Calculated properties

Cs₄SrPb₃F₁₂ in Im3̄m by HSE06 → calculated band gap 4.59 eV